formula, space group, functional, remark, magnetic moment per formula unit [μB]
cubic LiMg3Pb2, "Pn-3m, No. 224", r2SCAN meta-GGA, -, 0.00
tetragonal TiAu2, "I4/mmm, No. 139", r2SCAN meta-GGA, other calculations of this phase find no net moment, 0.55
Ba4In2Te2S5, P4/mbm, HSEsol, -, 0.00
trigonal MgZr3Tc8, "P3m1, No. 156", r2SCAN meta-GGA, -, 0.00
orthorhombic BiCuSCl2, "Cmc21, No. 36", HSE06 hybrid DFT, -, 0.00
orthorhombic dysprosium oxide chloride (DyOCl), "Cmme, No. 67", DFT (PBE), -, 0.00
tetragonal Mn2CoZn, "P4mm, No. 99", HSE06 hybrid DFT, -, 10.50
monoclinic CoPtNi2, "P2/m, No. 10", DFT (PBE), another spin order may be lower, 3.45
triclinic GdY7Si8O28, "P1, No. 1", PBE0, the magnetic order is undecided, 7.00
KBeAlF6, F-43m, DFT (PBE), -, 0.00
orthorhombic RaAg2SnSe4, "I222, No. 23", r²SCAN+rVV10, -, 0.00
hexagonal Na2AuSb, "P63/mmc, No. 194", r²SCAN+rVV10, -, 0.00